Within r2SCAN+U, La2FeO5 in Pnma is found to have a degree of spin polarization of the current of 100 %.